Simulation summary

| Crystal | Symmetry | Theory | Unit cell volume (8 atoms) [Å³] |
|---|---|---|---|
| rock-salt AgBr | Fm-3m | PBE | 199.3 |